When Cu3WSe4 (#215) is calculated with HSE, the magnitude of the largest W magnetic moment within atomic spheres is 0.55 Bohr magnetons.

When Ce4CmO9 (#44) is calculated with HSE, the largest absolute value of the integrated magnetization in a Cm atomic sphere is 6.32 Bohr magnetons and the magnitude of the largest Ce magnetic moment within atomic spheres is 0.51 Bohr magnetons.

When pyrochlore iridate Y2Ir2O7 is calculated with HSE, the magnitude of the largest Ir magnetic moment within atomic spheres is 0.52 Bohr magnetons.

When AgZn(SeO4)2 (C2/m) is calculated with HSE, the magnitude of the largest Ag magnetic moment within atomic spheres is 0.55 Bohr magnetons and the magnitude of the largest O magnetic moment within atomic spheres is 0.10 Bohr magnetons.